First-principles data

Within r²SCAN+rVV10, SrAtF [No. 129] is found to have an electric field gradient V$_{zz}$ at Sr of 3.79 ×10²¹ V/m², an asymmetry parameter η of the Sr EFG tensor of 0.00, a modulus of the strontium nuclear quadrupole coupling e²Qq/h of 28.0 MHz, a highest ν$_{NQR}$(Sr) of 4.66 MHz, an electric field gradient V$_{zz}$ at At of -4.15 ×10²¹ V/m² and an asymmetry parameter η of the At EFG tensor of 0.00.
Within r²SCAN+rVV10, C$_{16}$H$_{32}$CuN$_{14}$O$_6$ [No. 2] is found to have a J$_s$ of 0.019 T.
Se$_\text{S}$ in Zn$_4$CdSe$_4$S [No. 44] (under the most favorable growth conditions for the defect) was studied in r²SCAN with HSE06 band edges, where its energy of defect formation with the Fermi level at the gap centre equals -0.08 eV.
amorphous Ge36Te64 was studied in r²SCAN+rVV10 (remark: a learned potential made the glass; this method failed its lab check; its conductivities tend to be low), where its thermal conductivity at 100 K from Allen-Feldman theory equals 0.136 W/(m·K), its thermal conductivity at 150 K from Allen-Feldman theory equals 0.141 W/(m·K), its thermal conductivity at 200 K from Allen-Feldman theory equals 0.143 W/(m·K), its thermal conductivity at 250 K from Allen-Feldman theory equals 0.144 W/(m·K), its thermal conductivity at 400 K from Allen-Feldman theory equals 0.145 W/(m·K) and its thermal conductivity at 500 K from Allen-Feldman theory equals 0.145 W/(m·K).